Within r²SCAN, the (110) surface of Sc4Co7Ge6 (Im-3m) (ending in half a plane of Co over Sc2CoGe2) is found to have a work function φ of 3.95 eV.
Within r²SCAN+rVV10, GaAl₂Te₃ (C2/m, #12) is found to have a bandgap pressure coefficient α_P of -177 meV/GPa, a calculated band-gap deformation potential dE_g/d ln V of 3.29 eV, a calculated direct band gap deformation potential ∂E_g,dir/∂ln V of 2.32 eV and a bulk modulus of elasticity of 18.6 GPa.
CaMg₃In₄ (P4/mmm, #123) was studied in r²SCAN, where its mean Bader effective charge Q_B of Ca equals 1.28 e, its mean Bader effective charge Q_B of Mg equals 1.41 e and its mean Bader effective charge Q_B of In equals -1.38 e.
CaYNi₂Al₄ (Amm2, #38) was studied in r²SCAN, where its C11 equals 155 GPa, its C12 equals 66.3 GPa, its C13 equals 43.6 GPa, its C22 equals 170 GPa, its C23 equals 50.1 GPa and its C33 equals 108 GPa.